First-principles data

Ba2SrCaTi4O12 in Imm2, No. 44 / DFT-LDA / unit cell volume (40 atoms) 475.1 Å³
Cu2ZrSb2O4Se2 in I4/mmm, No. 139 / r2SCAN meta-GGA / cell volume V 324.9 Å³ / number of atoms in the cell 22 / volume per atom 14.77 Å³
OsCl4 in Cmmm, No. 65 / HSE06+D3 / unit cell volume (Z = 2) 252.3 Å³ / volume per atom 25.23 Å³
EuHCl in P4/nmm, No. 129 / SevenNet-0 (machine-learned potential) / volume of the unit cell (6 atoms) 113.6 Å³
V2CrRuN4 in P3m1 / r2SCAN meta-GGA / unit cell volume (Z = 1) 69.69 Å³
Y5S2 in C2/c, No. 15 / r2SCAN meta-GGA / unit cell volume (28 atoms) 734.4 Å³
HfZrIn in P6_3/mmc, No. 194 / DFT (PBEsol) / unit cell volume 127.8 Å³ / number of formula units Z 2 / volume per atom 21.29 Å³
YFBr2 in P63/mmc / r²SCAN+D3(BJ) / unit-cell volume 190.6 Å³ / number of atoms in the cell 8 / volume per atom 23.82 Å³